Computed values

optB88-vdW gives Ti₃ZnN₂ (P6₃/mmc, hexagonal) a density of states within about 0.4 eV of the Fermi level of 0.534 states/eV per atom.

GGA-PBEsol gives neutral Os(U) in UOs₃B₂ (P6/mmm, hexagonal) (supercell of 36 atoms) (remark: doubtful) a density of states within about 0.4 eV of the Fermi level of 0.679 states/eV per atom, a net spin moment of the cell of 2.036 μB and a largest spin moment on one atom of 0.726 μB.

r²SCAN predicts that PtNi₂ (C2/m, monoclinic) has a density of states within about 0.4 eV of the Fermi level of 1.095 states/eV per atom, a spin polarisation near the Fermi level of -69.81 % and a largest spin moment on one atom of 0.912 μB.

r²SCAN gives neutral V(Ge) in Sr₂SnGe₂ (P4/mbm, tetragonal) (supercell of 30 atoms) a density of states within about 0.4 eV of the Fermi level of 0.403 states/eV per atom.

GGA-PBEsol gives Ti₄MnCr (Cmme, orthorhombic) (SL with (m, n) = (2, 2)) a density of states within about 0.4 eV of the Fermi level of 1.488 states/eV per atom, a spin polarisation near the Fermi level of -4.49 % and a largest spin moment on one atom of 0.560 μB.

GGA-PBEsol gives Ag₁₀Te₄SeS (C2, monoclinic) a density of states within about 0.4 eV of the Fermi level of 0.353 states/eV per atom.

DFT-LDA gives neutral v(Ir) in V₂Ru₅Ir (Amm2, orthorhombic) (supercell of 32 atoms) a density of states within about 0.4 eV of the Fermi level of 1.101 states/eV per atom.

HSE predicts that neutral Pt(Al) in Pt₅AlSi (P4/mmm, tetragonal) (supercell of 28 atoms) has a density of states within about 0.4 eV of the Fermi level of 0.395 states/eV per atom.

r²SCAN gives CoNiIr4Si4 (P-3m1) (1 + 1 superlattice) a density of states within about 0.4 eV of the Fermi level of 0.337 states/eV per atom.

BEEF-vdW gives Ag2CuSbSe4 (I-42m) a density of states within about 0.4 eV of the Fermi level of 0.428 states/eV per atom.

GGA-PBEsol predicts that Zn substituting for Ga in NbAgGa2 (P4/mmm) (1 in 16) has a density of states within about 0.4 eV of the Fermi level of 0.327 states/eV per atom.

r²SCAN gives Ti₂WAl₉ (Fmmm, orthorhombic) a density of states within about 0.4 eV of the Fermi level of 0.275 states/eV per atom.

r²SCAN predicts that W₂Ti₃Hf₂N₇ (R3m, rhombohedral) has a density of states within about 0.4 eV of the Fermi level of 0.428 states/eV per atom.

HSE gives Ti4Bi2Sb5As (Amm2) (+2.4% biaxial strain in the (010) plane) a density of states within about 0.4 eV of the Fermi level of 0.283 states/eV per atom, an energy relative to the unstrained cell of 14.30 meV/atom and a mean in-plane stress, positive in tension of 4.336 GPa.

GGA-PBEsol predicts that Y₇Ni₂Se₂ (Imm2, orthorhombic) has a density of states within about 0.4 eV of the Fermi level of 0.896 states/eV per atom.

DFT-LDA predicts that GeInSbTe4 (Cm) has a density of states within about 0.4 eV of the Fermi level of 0.260 states/eV per atom.

GGA-PBEsol gives VCrB₄ (Pmma, orthorhombic) a density of states within about 0.4 eV of the Fermi level of 0.533 states/eV per atom, a spin polarisation near the Fermi level of 27.07 %, a shear modulus (Hill average) of 213.8 GPa, a Young's modulus (Hill average) of 511.1 GPa, a largest spin moment on one atom of 0.915 μB and a Poisson's ratio (Hill average) of 0.196.

r²SCAN+rVV10 gives a neutral Sn vacancy (3-fold site) in Y4Ni2InSn4 (P-1) (33-atom cell) a density of states within about 0.4 eV of the Fermi level of 0.478 states/eV per atom.

r²SCAN gives Pd₃RhCo₆ (Amm2, orthorhombic) a density of states within about 0.4 eV of the Fermi level of 0.886 states/eV per atom, a spin polarisation near the Fermi level of -64.30 % and a largest spin moment on one atom of 2.052 μB.

vdW-DF2 gives Nb₃Si₅C₈ (P3m1, trigonal) a density of states within about 0.4 eV of the Fermi level of 0.354 states/eV per atom.

GGA-PBEsol predicts that Hf(Ta) (site 1 of 3) in Ta₂S₃ (P6₃22, hexagonal) (1 in every 24 substituted) has a density of states within about 0.4 eV of the Fermi level of 0.437 states/eV per atom.

r²SCAN+rVV10 predicts that neutral V(Si) (site 2 of 3) in TiNbNi₂Si₄ (P4mm, tetragonal) (supercell of 32 atoms) has a density of states within about 0.4 eV of the Fermi level of 0.595 states/eV per atom.

PBEsol+SOC gives Fe₂Ru₉Au (P4/mmm, tetragonal) a density of states within about 0.4 eV of the Fermi level of 1.196 states/eV per atom, a largest spin moment on one atom of 1.527 μB and a largest orbital moment on one atom, in size of 0.047 μB.

vdW-DF-cx gives Ta(Nb) in TiNbCo₄Al₂ (P-4m2, tetragonal) (1 in every 4 substituted) a density of states within about 0.4 eV of the Fermi level of 0.847 states/eV per atom.

GGA-PBEsol predicts that Ba₂Ir₂Al₇Tl (P2/m, monoclinic) (remark: doubtful) has a density of states within about 0.4 eV of the Fermi level of 0.344 states/eV per atom.

HSE12s gives Rh₂CuAgAl₈ (P-1, triclinic) (remark: doubtful) a density of states within about 0.4 eV of the Fermi level of 0.212 states/eV per atom.

v2-sregTM predicts that Hf₃WC₄ (C2/m, monoclinic) has a density of states within about 0.4 eV of the Fermi level of 0.214 states/eV per atom.

GGA-PBEsol gives Ga(Ge) in FeB-type ZrGe (1 in every 16 substituted) a density of states within about 0.4 eV of the Fermi level of 0.335 states/eV per atom.

GGA-PBEsol gives neutral Agᵢ in Au₃Ag₂ (I4/mmm, tetragonal) (supercell of 25 atoms) a density of states within about 0.4 eV of the Fermi level of 0.246 states/eV per atom.

HSEsol predicts that W₂RuCuAl₄ (Pmm2, orthorhombic) has a density of states within about 0.4 eV of the Fermi level of 0.364 states/eV per atom.

MS-B86bl gives La₃Sc₂Ge₃ (P6₃/mcm, hexagonal) a density of states within about 0.4 eV of the Fermi level of 0.993 states/eV per atom.

HISS predicts that Ge(Si) in Ba₃Ga₂Si₂ (C2/m, monoclinic) (1 in every 10 substituted) has a density of states within about 0.4 eV of the Fermi level of 0.293 states/eV per atom.